First-principles data

Formula, Space group, Method, Result
Ba₂RhO₄, I4₁/acd, DFT (r2SCAN), mean on site force constant (Ba) 109 N/m; mean on site force constant (Rh) 394 N/m; mean on site force constant (O) 118 N/m
perovskite potassium cobalt fluoride, -, r2SCAN+U, mean on site force constant (K) 38 N/m; mean on site force constant (Co) 222 N/m; mean on site force constant (F) 91 N/m
Nd₂AlO₃N, I4mm, DFT (r2SCAN), mean on site force constant (Nd) 211 N/m; mean on site force constant (Al) 324 N/m; mean on site force constant (O) 200 N/m; mean on site force constant (N) 178 N/m
ZrAl4C4, P-3m1, DFT (r2SCAN), mean on site force constant (Zr) 246 N/m; mean on site force constant (Al) 250 N/m; mean on site force constant (C) 271 N/m
Heusler ScCo₂Sn, -, DFT (r2SCAN), mean on site force constant (Sc) 163 N/m; mean on site force constant (Co) 117 N/m; mean on site force constant (Sn) 171 N/m
LaMg2Ni9, R-3m, DFT (r2SCAN), mean on site force constant (La) 115 N/m; mean on site force constant (Mg) 77 N/m; mean on site force constant (Ni) 129 N/m
V₂CP MAX phase, P6₃/mmc, DFT (r2SCAN), mean on site force constant (V) 244 N/m; mean on site force constant (C) 262 N/m; mean on site force constant (P) 218 N/m
ZnMnSeS, R3m, DFT (r2SCAN), mean on site force constant (Zn) 103 N/m; mean on site force constant (Mn) 107 N/m; mean on site force constant (Se) 134 N/m; mean on site force constant (S) 130 N/m
La2OS2, P21/c, DFT (r2SCAN), mean on site force constant (La) 146 N/m; mean on site force constant (O) 114 N/m; mean on site force constant (S) 87 N/m
NaLa2(CO3)3F, P-6m2, DFT (r2SCAN), mean on site force constant (Na) 53 N/m; mean on site force constant (La) 194 N/m; mean on site force constant (C) 903 N/m; mean on site force constant (O) 388 N/m; mean on site force constant (F) 68 N/m
Li(NH₃)B₃H₈, Cc, r2SCAN+rVV10, mean on site force constant (Li) 63 N/m; mean on site force constant (B) 463 N/m; mean on site force constant (N) 802 N/m; mean on site force constant (H) 182 N/m
Tl3Co(NO2)6, Fm-3, r2SCAN+U, mean on site force constant (Tl) 24 N/m; mean on site force constant (Co) 489 N/m; mean on site force constant (N) 754 N/m; mean on site force constant (O) 367 N/m
Ba₃Sn₂O₇, I4/mmm, DFT (r2SCAN), mean on site force constant (Ba) 109 N/m; mean on site force constant (Sn) 407 N/m; mean on site force constant (O) 153 N/m
Pb₃(AsO₄)₂ (lead(II) arsenate), P2₁/c, DFT (r2SCAN), mean on site force constant (Pb) 90 N/m; mean on site force constant (As) 746 N/m; mean on site force constant (O) 221 N/m
coloradoite (mercury telluride), -, r2SCAN+rVV10, mean on site force constant (Hg) 61 N/m; mean on site force constant (Te) 102 N/m
TiGeTe₆, C2/m, r2SCAN+rVV10, mean on site force constant (Ti) 161 N/m; mean on site force constant (Ge) 112 N/m; mean on site force constant (Te) 87 N/m
SrCa₅Te₆, C2/m, r2SCAN+rVV10, mean on site force constant (Sr) 76 N/m; mean on site force constant (Ca) 61 N/m; mean on site force constant (Te) 73 N/m
RbEuO2, R-3m, DFT (r2SCAN), mean on site force constant (Rb) 46 N/m; mean on site force constant (Eu) 195 N/m; mean on site force constant (O) 93 N/m
AgAlTeSe, Cc, r2SCAN+rVV10, mean on site force constant (Ag) 50 N/m; mean on site force constant (Al) 152 N/m; mean on site force constant (Te) 126 N/m; mean on site force constant (Se) 132 N/m
Ni₂ScTaO₆, R3, r2SCAN+U, mean on site force constant (Ni) 185 N/m; mean on site force constant (Sc) 246 N/m; mean on site force constant (Ta) 479 N/m; mean on site force constant (O) 214 N/m
InAlN₂, I4̄2d, DFT (r2SCAN), mean on site force constant (In) 250 N/m; mean on site force constant (Al) 327 N/m; mean on site force constant (N) 282 N/m
Sr₃Cu₂Fe₂O₅Se₂, I4/mmm, DFT (r2SCAN), mean on site force constant (Sr) 101 N/m; mean on site force constant (Cu) 40 N/m; mean on site force constant (Fe) 246 N/m; mean on site force constant (O) 150 N/m; mean on site force constant (Se) 111 N/m
SrCdAsH, P6₃mc, DFT (r2SCAN), mean on site force constant (Sr) 65 N/m; mean on site force constant (Cd) 92 N/m; mean on site force constant (As) 113 N/m; mean on site force constant (H) 46 N/m
AgAuF₄ (silver tetrafluoroaurate), I4/mcm, DFT (r2SCAN), mean on site force constant (Ag) 56 N/m; mean on site force constant (Au) 531 N/m; mean on site force constant (F) 127 N/m